First-principles data

* kotoite-type Cd3B2O6, at a temperature of 300 K: DFT-r2SCAN grain-interior phonon thermal conductivity parallel to a at 100 nm grain size 2.5 W/m-K, intragranular κ_lat along the b axis (grain size 100 nm) 2.6 W/m-K, phonon thermal conductivity in the c direction inside one 100 nm grain 2.1 W/m-K
* Co0.233Rh0.767Ga in Pm-3m, configurationally random alloy: DFT-r2SCAN enthalpy of formation -0.6 eV atom⁻¹
* Fe3TlTe3 in P2_1/m: DFT-HSE06 calculated E_gap 0.0 eV
* TcMnBaO6 in P312: r2SCAN+U m* of holes parallel to the (001) plane 28 m₀
* AgCs2SbBr6 double perovskite in Fm-3m: r2SCAN+rVV10 highest pure quadrupole resonance frequency of bromine 113 MHz
* Sc3PdAg2 in P4/mmm: DFT-r2SCAN density of states at the Fermi level 0.69 per eV per atom
* IrCoTiHf in F-43m: DFT-r2SCAN CIELAB lightness L* 74, a* -3, b* (CIELAB color) -2, CIELAB chroma C* 4
* AuKS in Cmcm: r2SCAN+rVV10 second-order elastic constant C44 16.2 GPa, second-order elastic constant C55 6.9 GPa, second-order elastic constant C66 5.4 GPa